formula, space group, theory, bulk modulus K [GPa]
Ca4MgZnO6, C2/m, MACE-MPA-0 (machine-learned potential), 118
Zr5Ga, No. 65, r²SCAN, 99
HfTaB2, No. 38, r²SCAN, 245
type-I clathrate Ba4Cu3Si20, -, r²SCAN, 80
HfTaSi2As2, No. 99, r²SCAN, 150
Sc4Cu3Al, No. 123, r²SCAN, 91
CsMgCrF6, No. 74, r2SCAN+U, 60
La2Rh4ZnSb3, No. 115, r²SCAN, 123
BaZn4Si3, No. 123, PET-OMat-S (machine-learned potential), 64
CaMg2(PO4)2, No. 147, r²SCAN, 90
Ge7C, No. 215, LDA, 89
Li2Ca2Si5O13, No. 2, r²SCAN, 82